| Formula | Space group | Method | Remark | Magnetic moment [μB/formula unit] |
|---|---|---|---|---|
| ReO<sub>2</sub>N | Cmcm | r2SCAN+rVV10 | - | 0.00 |
| NiCoCaSi<sub>2</sub> | I-4 | TASK | - | 0.40 |
| Pd<sub>2</sub>Ba<sub>2</sub>Ge | Fdd2 | r²SCAN | - | 0.00 |
| Fe5Ga | Cmmm | PBEsol | - | 10.71 |
| Co<sub>2</sub>PtTi | P2<sub>1</sub>/m | BEEF-vdW | another spin order may be lower | 2.11 |
| NiCo<sub>2</sub>Fe | Pmm2 | PBEsol | another spin order may be lower | 6.45 |
| AgZn2AlTe4 | I-4 | r²SCAN | - | 0.00 |
| lithium nickel oxide | P2<sub>1</sub>/c | r²SCAN | the magnetic order is undecided | 0.00 |
| violet tungsten oxide | P2/m | HSE06+D3 | - | 0.33 |
| Bi<sub>7</sub>AgO<sub>8</sub>Cl<sub>8</sub> | P4mm | HSE06+D3 | - | 0.00 |
| Mo<sub>7</sub>B<sub>2</sub>C<sub>3</sub> | C2/m | r²SCAN | - | 0.00 |
| FeRe<sub>3</sub>Sc<sub>2</sub> | P6<sub>3</sub>/mmc | r²SCAN | - | 0.00 |
| Ti<sub>3</sub>MgC<sub>2</sub>N<sub>2</sub> | P4/mmm | r²SCAN | - | 0.00 |
| FLiBe | Fd-3m | r²SCAN | - | 0.00 |
| Fe<sub>3</sub>Mo | P4/mmm | r²SCAN | - | 6.90 |
| Co3Se4 | C2/m | LDA | - | 0.21 |
| YTlSiO<sub>4</sub> | Pnma | r²SCAN | - | 0.00 |
| PdPt<sub>2</sub>Co | P4/mmm | WC | - | 2.88 |
| AlPb<sub>2</sub>SbO<sub>6</sub> | R3m | HSE06 | - | 0.00 |
| NiCo<sub>2</sub>B<sub>3</sub> | P2<sub>1</sub>/m | PBE | - | 0.00 |
| Sn<sub>2</sub>FeNaF<sub>11</sub> | C2/m | r²SCAN | another spin order may be lower | 4.00 |
| spinel Cr<sub>2</sub>ZnSe<sub>4</sub> | - | HSE06+D3 | D3 may have made this false | 6.00 |
| WSiO<sub>4</sub> | I4<sub>1</sub>/amd | r2SCAN+U | - | 0.00 |
| Pd<sub>5</sub>CoP | P4/mmm | r²SCAN | - | 2.92 |
| Mn4VFeAl2 | P4/mmm | r²SCAN | doubtful; another spin order may be lower | 11.87 |
| Co<sub>8</sub>Mn | I4/mmm | r²SCAN | - | 18.0 |
| ZnFeTe<sub>2</sub> | R3m | PBE | not the ground state | 3.38 |
| MnLuSi | Pnma | r²SCAN | - | 0.00 |
| LaRhPb | P-62m | PBE | - | 0.00 |
| GaCoFe<sub>2</sub> | F-43m | BEEF-vdW | - | 5.61 |
| Al<sub>2</sub>Rh<sub>2</sub>Si | P-3m1 | r²SCAN | - | 0.00 |
| Ti4InC2 | Cmcm | r²SCAN | the magnetic order is undecided | 0.00 |